Computed values

| Compound | Space group | Method | Remark | Result |
|---|---|---|---|---|
| Ag3AlGe2 | P21/m | r2SCAN | - | cell volume V (48 atoms) 913.0 Å³ |
| BaSrAg2P2 | P-3m1 | HSE06 | - | cell volume V (6 atoms) 148.5 Å³; volume per atom 24.75 Å³ |
| La2Rh4FeBi3 | P-4m2 | PET-OMat-S (machine-learned potential) | not the ground state | cell volume V (10 atoms) 223.5 Å³ |
| NaIH6 | R-3m | vdW-DF-C09 | - | cell volume V (hexagonal axes) 448.0 Å³; number of formula units Z 3 |
| Ba2Zn2GeSn | P-6m2 | PET-MAD-S 1.6 (machine-learned potential) | - | cell volume V 177.1 Å³; number of atoms in the cell 6; volume per atom 29.52 Å³ |
| Cu4HfZrSe6 | Pm | r²SCAN+D3(BJ) | - | cell volume V 255.8 Å³; number of formula units Z 1; volume per atom 21.32 Å³ |
| La2CuAlO6 | P21/c | r²SCAN+U | - | cell volume V (Z = 2) 224.8 Å³ |
| TaTiMoP3 | R3 | PBEsol | - | cell volume V (hexagonal axes, Z = 3) 266.1 Å³ |
| CdHgOSe | Pca21 | MACE-MPA-0 (machine-learned potential) | - | cell volume V 361.7 Å³; number of atoms in the cell 16; volume per atom 22.61 Å³ |
| Rb6Fe2Ge5As7 | Cm | r2SCAN | - | cell volume V (40 atoms) 1107 Å³ |
| Ti2MoC3 | Immm | r2SCAN | - | cell volume V 121.4 Å³; number of atoms in the cell 12; volume per atom 10.12 Å³ |
| Rh2CuSn | I4/mmm | optPBE-vdW | - | cell volume V 121.4 Å³; number of atoms in the cell 8; volume per atom 15.17 Å³ |